First-principles data

Ge₂OF₄ [Cc], n-type conduction by HSE06 with spin–orbit coupling => thermoelectric power at 900 K and a carrier density of 1e+18 cm⁻³ -708 uV/K, thermoelectric power at 900 K and a carrier density of 1e+19 cm⁻³ -510 uV/K, thermoelectric power at 900 K and a carrier density of 1e+20 cm⁻³ -312 uV/K, thermoelectric power at 900 K and a carrier density of 1e+21 cm⁻³ -123 uV/K
BaAg₂AlS₄ [I222] by r²SCAN => absolute value of eQV_zz/h at the sulfur nucleus 15.1 MHz, S NQR frequency ν_NQR (highest line) 8.55 MHz
Li₂PbTiO₄ [Pmn2₁] by r2SCAN with spin–orbit coupling => band gap Eg including spin-orbit coupling (r2SCAN) 3.47 eV
Ag₂ZnSiO₄ [Pc], inner-shell 1s electrons of O atoms by HSE => VBM-referenced binding energy (BE) 527.70 eV
ordered Ga₀.₇₅Al₀.₂₅As₀.₅Sb₀.₅ [P3m1] by PET-OMat-S (machine-learned potential) => G_VRH 31.69 GPa, Young's modulus E in the Hill approximation 78.99 GPa, C11 97.34 GPa, C12 34.58 GPa, C13 22.87 GPa, C33 112.1 GPa
C₁₂H₁₂CoN₈O₂ [P2₁/c] by HSE => calculated min. direct gap 3.59 eV
Li2MnPtO6 [C2] by r²SCAN => volume per atom 10.4 A^3/atom
NiZn₈Ga₂ [C2/m] by r²SCAN => spectral extent of optical hyperbolicity 0.00 eV, mean ε2 over 800–2500 nm (interband only, no Drude term) 68